Simulation summary

Ni₂CuSi [I4/mmm, no. 139] | DFT-PBEsol | unit cell volume (Z = 2) 85.42 Å³ | volume per atom 10.68 Å³
VWCr₂N₂ [P4mm, no. 99] | DFT-PBE (remark: doubtful) | unit cell volume (Z = 1) 61.75 Å³
AlCl₃ [R3̄, no. 148] | rev-vdW-DF2 | unit cell volume (hexagonal axes, 24 atoms) 528.0 Å³
Li₄MnFe₃O₈ [C2/m, no. 12] | r2SCAN+U | unit cell volume 292.5 Å³ | number of atoms in the cell 32